According to PBE force theorem, mean field, SrMn4Bi5 (space group P-6m2) (transition: Curie) has a mean-field Curie temperature by the force theorem of 602 K.